| Compound | Functional | Remark | Result |
|---|---|---|---|
| YGe on SiGe(110) | r²SCAN | - | interface energy 0.744 J/m² |
| amorphous Al71Si16Ba8Sr5 oxide | r2SCAN+rVV10 | a learned potential made the glass | harmonic heat capacity (100 K) 0.226 J/(g K); harmonic heat capacity (150 K) 0.362 J/(g K); harmonic heat capacity (200 K) 0.477 J/(g K); harmonic heat capacity (250 K) 0.572 J/(g K); harmonic heat capacity (300 K) 0.649 J/(g K); harmonic heat capacity (400 K) 0.756 J/(g K) |